Simulation summary

Crystal  Space group  Case  Functional  Result
ordered InAs0.5P0.5  I-42d  neutral vacant arsenic site (Va_As), As-rich limit  r2SCAN+rVV10  unrelaxed formation energy 3.09 eV
Sn3In8Sr3  Immm  -  r²SCAN  electrons per atom (filled shells, Sn 5p) 2.6; band centre from the Fermi level (filled shells, Sn 5p) -2.92 eV
V0.25Mn0.75O2  Pnma  randomly substituted solid solution  r2SCAN+U  mixing energy -5.3 meV/atom; interaction parameter -0.086 eV per shared site; net spin moment 0.83 μB/atom; density 4.65 g/cm³; volume above Vegard's law 1.0 %
Mn3FeRh2As3  Amm2  -  r2SCAN+SOC  magnetic anisotropy constant 1.06 MJ/m³; magnetic anisotropy energy 0.22 meV per magnetic atom; magnetic anisotropy field 3.3 T; magnetic hardness parameter 1.42; bound on the energy product 132 kJ/m³; spin magnetisation 0.81 T